{"formula": "orthorhombic ordered Sn0.4Ge0.2Si0.4", "sg": "Imm2", "xc": "r2SCAN", "conventional cell volume (20 atoms) [Å³]": 522.3, "volume per atom [Å³]": 26.11}
{"formula": "tetragonal PrPd2Si2", "sg": "I4/mmm", "xc": "r2SCAN", "cell volume V [Å³]": 179.0, "number of formula units Z": 2}
{"formula": "monoclinic PbSi5C6", "sg": "Cm", "xc": "r2SCAN", "unit cell volume (Z = 2) [Å³]": 274.3, "volume per atom [Å³]": 11.43}
{"formula": "orthorhombic CaPd3Ga5", "sg": "Cmcm", "xc": "r2SCAN", "unit cell volume (Z = 4) [Å³]": 657.7}
{"formula": "orthorhombic MgHf3B8", "sg": "Pmmm", "xc": "r2SCAN", "conventional cell volume [Å³]": 118.0, "number of formula units Z": 1}
{"formula": "BaLa2Fe", "sg": "R-3m", "xc": "r2SCAN", "unit cell volume (hexagonal axes, 12 atoms) [Å³]": 443.4, "volume per atom [Å³]": 36.95}
{"formula": "Sr3Mg8Zn3", "sg": "Immm", "xc": "r2SCAN", "conventional cell volume (28 atoms) [Å³]": 754.0}
{"formula": "monoclinic Ca3Au3Si", "sg": "C2/m", "xc": "r2SCAN", "unit cell volume [Å³]": 656.0, "number of atoms in the cell": 28}
{"formula": "hexagonal Zr2AuN", "sg": "P63/mmc", "xc": "r2SCAN", "volume of the unit cell [Å³]": 131.9, "number of formula units Z": 2, "volume per atom [Å³]": 16.49}
{"formula": "Be2Ga2Al4O11", "sg": "C2/c", "xc": "PBEsol", "unit cell volume (76 atoms) [Å³]": 679.4}
{"formula": "monoclinic GePb2C3", "sg": "C2/m", "xc": "PBE", "unit-cell volume (24 atoms) [Å³]": 444.8, "volume per atom [Å³]": 18.54}
{"formula": "Cd2SSe", "sg": "I-42d", "xc": "LDA", "cell volume [Å³]": 405.2, "number of formula units Z": 4}
{"formula": "AgCd2AlSe4", "sg": "I-42m", "xc": "HSE06", "conventional cell volume (Z = 2) [Å³]": 429.9}
{"formula": "orthorhombic vanadium antimonide (VSb)", "sg": "Cmcm", "xc": "r2SCAN", "volume of the conventional unit cell [Å³]": 168.2, "number of formula units Z": 4, "volume per atom [Å³]": 21.03}
{"formula": "orthorhombic RbCoO2", "sg": "Pbca", "xc": "r²SCAN+U", "cell volume V [Å³]": 1043, "number of atoms in the cell": 64}
{"formula": "triclinic Cd2HgZnTe4", "sg": "P1", "xc": "vdW-DF3-opt1", "volume of the conventional unit cell [Å³]": 265.0, "number of atoms in the cell": 8}